Simulation summary

Compound	Space group	Case	Method	Net magnetic moment [μB/atom]
FePt2	P-62m	-	DFT-PBEsol	1.26
Co1 Ti2	I4/mmm	+1.2% strain applied along the [110] axis	DFT-HSE06	0.16